DFT results

BaTeS3 (space group Pna21) / r2SCAN+rVV10 / hole mass (along c): 0.30 m_e / hole mass (along b): 0.48 m_e / hole mass (along a): 1.4 m_e
WMo3Se8 (space group P-6m2), at 300 K / r2SCAN+rVV10 / lattice thermal conductivity (a): 51 W/(m K) / lattice thermal conductivity (b): 51 W/(m K) / lattice thermal conductivity (c): 1.5 W/(m K)